Within DFT-r2SCAN, Ca4Cu2P3I in P-3m1, No. 164 is found to have a ΔHf of -1.17 eV/atom.
Within DFT-r2SCAN, AcCoN3 in C2/m, No. 12 is found to have a ΔHf of -0.57 eV/atom.
Within r2SCAN+rVV10, RbKSe in F-43m, No. 216 is found to have a ΔHf of -1.27 eV/atom.
Within DFT-PBE, CuMn2SnSe4 in I-42m, No. 121 is found to have a ΔHf of -0.33 eV/atom.
Within DFT-r2SCAN, ReP2 in Pnnm, No. 58 is found to have a ΔHf of -0.35 eV/atom.
Within DFT-r2SCAN, NaLiSiS3 in Cc, No. 9 is found to have a ΔHf of -1.18 eV/atom.
Within r2SCAN0, low clinoenstatite magnesium metasilicate is found to have a ΔHf of -3.13 eV/atom. Experimentally, MgSiO3 (P21/c) has a formation enthalpy of -1548.9 kJ/mol (clinoenstatite, 298.15 K, HF solution calorimetry).
Within vdW-DF-cx, Hf2VCN2 in P3m1 (remark: doubtful: it includes the strain energy of another functional's geometry) is found to have a ΔHf of -1.58 eV/atom.
Within r2SCAN+rVV10, BaBiO2Cl in P-4m2, No. 115 is found to have a ΔHf of -2.28 eV/atom.
Within PBE+D3, Ba3CdO4 in Pm-3m, No. 221 is found to have a ΔHf of -2.08 eV/atom.
NbTeSe in P3m1, No. 156 was studied in DFT-r2SCAN, where its ΔHf equals -0.72 eV/atom.
Al3N2P in P3m1 was studied in DFT-PBEsol, where its ΔHf equals -0.87 eV/atom.
Within DFT-PBE, namansilite (NaMnSi2O6) is found to have a ΔHf of -2.35 eV/atom.
BaTiO2F in P4/mmm, No. 123 was studied in DFT-PBE, where its ΔHf equals -3.05 eV/atom.
Within DFT-PBE, TlFeF4 in P2_1/c, No. 14 is found to have a ΔHf of -2.09 eV/atom.
Within DFT-r2SCAN, MnFe2Pd in Fm-3m, No. 225 is found to have a ΔHf of 0.11 eV/atom.